Calculated properties

ordered Ta0.5Nb0.5Au (Cmm2)
functional: r2SCAN
elastic stiffness constant C11: 193 GPa
elastic stiffness constant C12: 171 GPa
elastic stiffness constant C13: 168 GPa
elastic stiffness constant C22: 221 GPa
elastic stiffness constant C23: 130 GPa
elastic stiffness constant C33: 249 GPa

ScHfAs2 (R-3m)
functional: r2SCAN
elastic stiffness constant C11: 199 GPa
elastic stiffness constant C12: 55.6 GPa
elastic stiffness constant C13: 77.6 GPa
elastic stiffness constant C33: 177 GPa
elastic stiffness constant C44: 90.9 GPa
elastic stiffness constant C14: 29.3 GPa